Formula; Symmetry; Theory; Formation energy relative to the convex hull [meV atom⁻¹]; Cohesive energy of the solid [eV/atom]; Total density of states (TDOS) at E_F [per eV per atom]; Unrenormalised electronic heat capacity coefficient [mJ/(mol K²)]; ρ [g/cm^3]
MgPd3Ag2; Cmmm; r²SCAN; 16; 3.61; 0.20; 2.76; 9.74